{"compound": "AlGaAsN", "space_group": "Pmm2", "method": "PBEsol", "unit-cell volume (Z = 1) [Å³]": 64.12}
{"compound": "Mn₂VO₆", "space_group": "P1", "method": "r2SCAN+U", "unit-cell volume (Z = 1) [Å³]": 88.11, "volume per atom [Å³]": 9.790}
{"compound": "PtGeSe", "space_group": "Pca2₁", "method": "HSE06", "unit-cell volume [Å³]": 219.7, "number of formula units Z": 4}
{"compound": "ScNi2In", "space_group": "Immm", "method": "PBEsol", "unit-cell volume [Å³]": 118.2, "number of formula units Z": 2}